We ran PBEsol on Pd5Ag2Te [I4mm, no. 107] (under uniaxial strain of +1.2% in the [001] direction) and found that its D(E) averaged from about 0.2 eV below to about 0.2 eV above E_F is 0.498 states/eV per atom, its ΔE vs. the undeformed cell is 0.553 meV per atom and its longitudinal stress in uniaxial tension (+) or compression (−) is 0.817 GPa.
We ran HSE06 on K2TiRuO6 [Amm2, no. 38] and found that its D(E) averaged from about 0.2 eV below to about 0.2 eV above E_F is 0.153 states/eV per atom.
We ran WC on La6Al2O [Fm-3m, no. 225] (under uniaxial strain of -0.75% in the [110] direction) and found that its D(E) averaged from about 0.2 eV below to about 0.2 eV above E_F is 1.048 states/eV per atom.
We ran r2SCAN on MgPt5 [Cmmm, no. 65] and found that its D(E) averaged from about 0.2 eV below to about 0.2 eV above E_F is 0.782 states/eV per atom.
When Sn3Ge2Si3 [P3m1] (at 2 GPa) is calculated with WC, the D(E) averaged from about 0.2 eV below to about 0.2 eV above E_F is 0.182 states/eV per atom.
We ran r2SCAN on AuSi [Immm, no. 71] (in the CuSi lattice) and found that its D(E) averaged from about 0.2 eV below to about 0.2 eV above E_F is 0.170 states/eV per atom and its ⟨v_F⟩ is 9.286 10⁵ m/s.
We ran rMS-RPBEl on ZnAgSb [P63mc] (remark: doubtful) and found that its D(E) averaged from about 0.2 eV below to about 0.2 eV above E_F is 0.367 states/eV per atom.
We ran r²SCAN-L on CrMoPt6 [P-6m2] and found that its D(E) averaged from about 0.2 eV below to about 0.2 eV above E_F is 1.178 states/eV per atom, its spin polarisation near the Fermi level is 26.10 % and its maximum site-projected spin moment is 3.202 Bohr magnetons.
We ran r²SCAN+SOC on Mg2ScAg [P4mm, no. 99] (in the Mg2ScCu lattice) and found that its D(E) averaged from about 0.2 eV below to about 0.2 eV above E_F is 0.513 states/eV per atom and its ⟨v_F⟩ is 6.142 10⁵ m/s.
When Lu4CuIn3 [P4/mmm, no. 123] is calculated with SG4, the D(E) averaged from about 0.2 eV below to about 0.2 eV above E_F is 0.681 states/eV per atom.
When the YCu4Zn2 (101) surface [I4/mmm, no. 139] (film thickness 3.9 Å) is calculated with vdW-DF3-opt1, the D(E) averaged from about 0.2 eV below to about 0.2 eV above E_F is 0.591 states/eV per atom.
When the (100) surface of VPtB [Cmcm] (9.3 Å film) is calculated with HSE06, the D(E) averaged from about 0.2 eV below to about 0.2 eV above E_F is 0.461 states/eV per atom.